When Ba<sub>2</sub>HfTiO<sub>6</sub> (space group P4mm, tetragonal) is calculated with DFT (r2SCAN), the total magnetic moment is 0.00 μB per formula unit.
When Cs<sub>2</sub>SnSe<sub>3</sub> (space group C2/m, monoclinic) is calculated with r²SCAN+rVV10, the total magnetic moment is 0.00 μB per formula unit.
We ran DFT (r2SCAN) on BaBe<sub>2</sub>V<sub>2</sub>O<sub>8</sub> (space group P-3m1, trigonal) and found that its total magnetic moment is 0.00 μB per formula unit.
When TlCuZrF7 (space group Cmcm) is calculated with r²SCAN+U, the total magnetic moment is 0.00 μB per formula unit.